{"compound": "SrZnF4", "space_group": "I41/a", "method": "r²SCAN+rVV10", "unit cell volume [Å³]": 339.1, "number of formula units Z": 4, "volume per atom [Å³]": 14.13}
{"compound": "MnIr₃Al₂", "space_group": "P-3m1", "method": "r2SCAN", "unit cell volume [Å³]": 163.3, "number of atoms in the cell": 12}
{"compound": "Sr₂₄HfSn₃O₃₂", "space_group": "Pm-3m", "method": "r²SCANh", "unit cell volume (60 atoms) [Å³]": 1034}
{"compound": "CaAg₂GaS₄", "space_group": "I-42m", "method": "PBEsol", "unit cell volume (16 atoms) [Å³]": 322.0}
{"compound": "Ti₆RhPd", "space_group": "Pm-3", "method": "MS-PBEl", "unit cell volume (Z = 1) [Å³]": 127.3}
{"compound": "V₆ZnGa₂", "space_group": "P-1", "method": "r2SCAN", "unit cell volume (Z = 1) [Å³]": 125.2}
{"compound": "VPO₅ (vanadyl phosphate)", "space_group": "C2/c", "method": "PBEsol", "remark": "doubtful: two programs disagree under PBEsol", "unit cell volume [Å³]": 318.4, "number of formula units Z": 4}
{"compound": "Mn₃Co₅Ni₂", "space_group": "P4/mmm", "method": "PBEsol", "remark": "not the ground state", "unit cell volume [Å³]": 103.4, "number of formula units Z": 1, "volume per atom [Å³]": 10.34}
{"compound": "RbYTe₂", "space_group": "P6₃/mmc", "method": "PBEsol", "unit cell volume (Z = 2) [Å³]": 287.7}
{"compound": "SrSn₃Te₄", "space_group": "Pm-3m", "method": "SevenNet-0 (machine-learned potential)", "unit cell volume [Å³]": 282.0, "number of formula units Z": 1}
{"compound": "Hg₃S₂Se", "space_group": "R3m", "method": "PBEsol", "unit cell volume (hexagonal axes, 18 atoms) [Å³]": 476.9}
{"compound": "Y2InN", "space_group": "P63/mmc", "method": "PET-OMat-S (machine-learned potential)", "unit cell volume [Å³]": 169.7, "number of formula units Z": 2}
{"compound": "Al₂NP", "space_group": "R3m", "method": "PBEsol", "unit cell volume (hexagonal axes) [Å³]": 179.3, "number of formula units Z": 3}
{"compound": "ZnSiO₃ (zinc metasilicate)", "space_group": "Ibam", "method": "rigid-ion Morse (force field)", "unit cell volume (Z = 4) [Å³]": 281.1, "volume per atom [Å³]": 14.06}
{"compound": "CaCuZnAl", "space_group": "R3m", "method": "r2SCAN", "unit cell volume (hexagonal axes, 12 atoms) [Å³]": 240.6, "volume per atom [Å³]": 20.05}
{"compound": "Ti₃VMoC₅", "space_group": "Cm", "method": "r2SCAN", "unit cell volume [Å³]": 197.5, "number of formula units Z": 2}